formula  space group  system  theory  result
trigonal Ti4Ge2CN  P-3m1  -  r2SCAN  2p orbital population per C atom (occupied states) 3.3; band center ε_2p − EF of occupied C states -3.68 eV; 2p orbital population per N atom (occupied states) 4.1; band center ε_2p − EF of occupied N states -5.72 eV
orthorhombic SrCdGa4O8  Imm2  -  HSE06  theoretical direct band gap 4.04 eV; theoretical band-gap energy (incl. SOC) 3.95 eV
Ba2YV2F11  P32  -  r2SCAN+U shifted to the HSE06 gap  direct optical absorption onset E_onset at 1 μm⁻¹ 4.58 eV; theoretical blueshift of the absorption onset from the bandgap 0.90 eV; direct optical absorption onset E_onset at 10 μm⁻¹ 9.18 eV; α at 589 nm (direct transitions only) 0.00 per μm; ideal solar conversion efficiency of a 0.5 micron thick PV cell without phonon-assisted absorption 0.0 %
trigonal Cs3KMg2F9  P-3m1  -  HSE06  theoretical energy gap for one spin direction 9.39 eV
monoclinic Ba2ZnSi2O7  C2/c  -  r2SCAN  average QTAIM atomic volume of Ba 24.8 Å3; average QTAIM atomic volume of Zn 10.5 Å3; average QTAIM atomic volume of Si 2.9 Å3; average QTAIM atomic volume of O 16.1 Å3
tetragonal Ga3B4P7  I-4m2  (100)-plane biaxial strain: -3%  r2SCAN+D4  E_strained − E_unstrained 27.36 meV per atom; mean biaxial stress (tension positive) -10.04 GPa
Rb2HgO2(101) with a TlBiS2(10-11) overlayer  -  -  r2SCAN+rVV10  work of separation W_sep 0.598 J/m²; minimum distance across the interface d_min 2.37 Å; interface dipole potential step ΔV 2.58 eV
tetragonal La2MgCoZn  P4/mmm  -  r2SCAN  Fermi-level DOS projected onto La 5d orbitals (per eV per La atom) 1.16; Fermi-level DOS projected onto La 4f orbitals (per eV per La atom) 0.11; Fermi-level DOS projected onto Co 3d orbitals (per eV per Co atom) 0.52; Fermi-level DOS projected onto Zn 3d orbitals (per eV per Zn atom) 0.010
orthorhombic Co2Mn3O8  Pmn21  -  r2SCAN+U  hole effective mass along a 7.0 m_0; hole effective mass along the b axis 8.2 m_0; hole mass parallel to the c-axis 17 m_0
Hf3Zr3Ti2N8  Cm  neutral Zr-on-Ti antisite (site 2 of 2), 48-atom cell  r2SCAN  electronic DOS in a window of about ±0.4 eV centered on the Fermi energy 0.349 states/eV per atom
monoclinic plutonyl sulfate (PuO2(SO4))  P21/c  -  HSE06  theoretical band gap 3.18 eV
orthorhombic Sr2NiIrAl4  Amm2  -  r2SCAN  reflectance at 450 nm 37 %; reflectance at 550 nm 47 %; reflectance at 633 nm 54 %; reflectance at 650 nm 55 %
Fe7SnAl4  P-3m1  -  HISS  net spin moment 1.53 Bohr magnetons per atom
orthorhombic YBi2TaO7  Imma  -  r2SCAN  density of states effective mass for electrons 1.5 m_0; effective density of states for electrons at room temperature 4.5e+19 cm⁻³; CB1–CB2 separation 0.30 eV; mh* 4.8 m_0; hole DOS mass mdh 10 m_0; effective density of states in the valence band at room temperature 8e+20 cm⁻³
trigonal In2Al4N3P3  P3m1  -  r2SCAN  theoretical band gap 0.00 eV
orthorhombic FeCo3B2  Fmm2  -  HSEsol  electronic DOS in a window of about ±0.4 eV centered on the Fermi energy 0.226 states/eV per atom; spin polarization P close to the Fermi level 1.62 %; highest spin moment of any atom 3.143 Bohr magnetons